LaCdPO (space group P4/nmm)
functional: HSE06
volume of the unit cell: 159.4 Å³
number of formula units Z: 2
volume per atom: 19.92 Å³

PtCu (space group Pm$\bar{3}$m)
functional: MS2
volume of the unit cell: 26.26 Å³
number of formula units Z: 1

antiperovskite Fe$_3$ZnC
functional: LDA
volume of the unit cell (Z = 1): 50.39 Å³

Cu$_2$PtO$_5$ (space group C2/c)
functional: r²SCAN+U
volume of the unit cell (32 atoms): 335.0 Å³

CdNiSe$_2$ (space group R3m)
functional: PBE
volume of the unit cell (hexagonal axes): 288.1 Å³
number of formula units Z: 3
volume per atom: 24.01 Å³

Y3MnNi8 (space group R3m)
functional: r2SCAN
volume of the unit cell (hexagonal axes): 516.6 Å³
number of atoms in the cell: 36

V$_5$GaC$_2$ (space group Amm2)
functional: r2SCAN
volume of the unit cell (Z = 2): 188.6 Å³

LaGa$_2$Al$_3$ (space group C2/m)
functional: r2SCAN
volume of the unit cell: 481.4 Å³
number of atoms in the cell: 24